Compound & Symmetry & Method & Result \\
\hline
La$_2$Ga$_3$Ge$_2$ & C2/m, monoclinic & r2SCAN meta-GGA & Ge NQCC (absolute value) 26.9 MHz; highest ν$_{NQR}$(Ge) 4.47 MHz \\
ordered In$_{0.5}$Al$_{0.5}$Te & I4/mcm, tetragonal & GGA-PBEsol & enthalpy of formation -0.34 eV per atom \\
HfTi2InB & P4/mmm & PET-OMat-S (machine-learned potential) & lowest zone-center optical phonon frequency (negative if imaginary) 106.1 1/cm \\
pyrochlore erbium stannate & - & HSE06 hybrid DFT & mean atomic volume 12.5 Å³/atom \\